K3NaZn2F8 in P-3m1 was studied in r2SCAN meta-GGA, where its effective mass of electrons equals 0.64 m₀.
Mg4NiSi in Cmce was studied in r2SCAN meta-GGA, where its volumetric mass density equals 2.57 g/cc, its crystal binding energy relative to isolated atoms equals 2.74 eV/atom and its density of states at the Fermi level equals 0.491 per eV per atom.
LaY2Mg5 in I4/mmm was studied in r2SCAN meta-GGA, where its modulus of rigidity equals 25.8 GPa, its E-modulus equals 63.8 GPa, its Poisson's ratio ν equals 0.24, its volumetric mass density equals 3.34 g/cc, its bulk modulus under hydrostatic loading equals 40.1 GPa and its universal anisotropy index A^U equals 1.4.
CoTi3S6(11-20) in R-3 was studied in r2SCAN meta-GGA, where its surface energy per unit area equals 0.65 J/m^2.
Within r2SCAN meta-GGA, Sc5As4Te in Immm is found to have a ⟨q_Bader⟩(Sc) of 1.66 e, a ⟨q_Bader⟩(As) of -1.74 e and a ⟨q_Bader⟩(Te) of -1.30 e.
Within HSE06 hybrid DFT, CrAmO6 in C2 is found to have a computed band-gap energy of 2.52 eV.
Sc3Sb2Te in Immm was studied in r2SCAN+rVV10, where its main component V_zz of the EFG tensor at Sb equals 1.03 ×10²¹ V/m², its electric field gradient asymmetry η at the antimony nucleus equals 0.50, its size of the Sb NMR quadrupolar coupling C_Q equals 13.5 MHz, its highest pure quadrupole resonance frequency of antimony equals 3.89 MHz, its main component V_zz of the EFG tensor at Te equals -2.29 ×10²¹ V/m² and its electric field gradient asymmetry η at the tellurium nucleus equals 0.11.
A Cu_{Cd} center in wurtz-stannite Cu2CdSiSe4 (growth conditions most conducive to defect formation) was studied in r2SCAN with HSE06 band edges, where its energy of defect formation with the Fermi level at the gap centre equals 0.10 eV.
Within r2SCAN meta-GGA, Sc6C2NS2 in C2/m (remark: metallic, and in good metals electrons carry most of the heat) is found to have a Pugh's ratio B/G of 1.37, a v_l of 8.16 km s⁻¹, a v_t of 4.96 km s⁻¹, a mean sound velocity v_m of 5.48 km s⁻¹, a Θ_D of 652 K and a theoretical minimum κ_L of 1.6 W/mK.
Within r2SCAN+rVV10, La2GeS in R-3m is found to have a R(450 nm) of 33 %, a R(550 nm) of 29 %, a R(633 nm) of 33 % and a R(650 nm) of 33 %.
Within DFT (PBEsol), YCuS2 in C2/m (remark: doubtful) is found to have an effective mass of electrons of 0.78 m₀.
Within r2SCAN with HSE06 band edges, SrB2S4 in P21/c is found to have a Fermi-level limit for hole doping measured upward from the top of the valence band of 0.14 eV and an E_C − E_F at the n-type dopability limit of 1.64 eV.
Within r2SCAN meta-GGA, Au2InBi in Pm is found to have an absorptive part of the interband relative permittivity at 3 eV of 9.3 and an absorptive part of the interband relative permittivity at 5 eV of 4.2.
Within PBEsol+U, pyrochlore In2Ru2O7 is found to have a frequency of the highest polar LO mode of 707 cm-1.
BaVAs2O8 in C2/m (ε_biax = -0.5% in the (001) plane) was studied in HSE06 hybrid DFT, where its largest atomic spin magnetic moment equals 0.984 Bohr magnetons.
FeCoPt in P63/mmc was studied in mBEEF, where its density of electronic states g(E) within roughly 0.2 eV on either side of the Fermi level equals 0.296 states/eV per atom, its spin polarisation near the Fermi level equals -4.48 % and its largest atomic spin magnetic moment equals 3.064 Bohr magnetons.
BiCuTe2 in P3m1 was studied in r2SCAN+rVV10, where its volumetric mass density equals 7.49 g/cc, its energy relative to competing phases equals 42 meV atom⁻¹ and its crystal binding energy relative to isolated atoms equals 3.05 eV/atom.
Within r2SCAN+U, MnReF6 in R-3 is found to have a conduction-band density-of-states effective mass of 13 m₀, an electron effective density of states (Nc) at 300 K of 1.2e+21 cm⁻³, a separation between the lowest conduction band and the next one of the same spin of 0.01 eV, an exchange splitting between the conduction band minima of the two spin channels of 1.47 eV, a hole effective mass of 20 m₀ and a density-of-states mass m_d* for holes of 22 m₀.
Within r2SCAN with spin–orbit coupling, holes in Y2SnTe4 in C2/m (remark: The undoped crystal's own electrons and holes change the coefficient by 10 μV/K or more up to 10¹⁸ per cm³ at 600 K and up to 10¹⁹ at 900 K, and the second set's often at heavier doping and lower temperature too. Those values, of which some even have their sign reversed, hang on the gap, and on giving electrons and holes the same relaxation time. r2SCAN usually makes a gap too narrow. HSE06 gives these bands a gap of 0.77 eV) is found to have a highest power factor normalised by the relaxation time at 300 K with a Seebeck coefficient of magnitude no less than 100 microvolts per K of 4.0 ×10¹⁰ W/(m K² s).
VIO5 in P21 was studied in r2SCAN+D4, where its cell volume per atom equals 13.4 A^3/atom.
Within PET-MAD-S 1.6 (machine-learned potential), TaTi3Nb10Pd2 in Pmmm is found to have an isotropic shear modulus μ (Hill approximation) of 34.79 GPa, a polycrystalline Young's modulus (Hill) of 96.30 GPa, a highest Γ-point phonon frequency of the simulation cell of 230.2 cm-1, an E_mix (ref. Ta2Nb5Pd and Ti2Nb5Pd, both I4/mmm) of -0.643 meV atom⁻¹, a ν (Hill average) of 0.384 and a longitudinal sound velocity v_l (polycrystalline) of 4.589 km s⁻¹.
Within r2SCAN meta-GGA, a neutral N vacancy in Ba3Ca2Si2N6 in C2/c (site 8f at 0.17 0.1 0.66, N-rich) is found to have an unrelaxed defect formation energy of 3.67 eV and a change in total magnetization of 1 Bohr magnetons.
MgHg3SSe3 in P3m1 was studied in r2SCAN meta-GGA, where its isotropic shear modulus μ (Hill approximation) equals 14.02 GPa, its polycrystalline Young's modulus (Hill) equals 38.52 GPa, its c11 equals 71.18 GPa, its c12 equals 44.63 GPa and its c13 equals 36.34 GPa.
Within HSE06 hybrid DFT, a Cs_{i}× center in Cs2BiCl5 in I4mm (periodic cell with 32 atoms) is found to have a largest host-atom relaxation distance of 0.319 Å.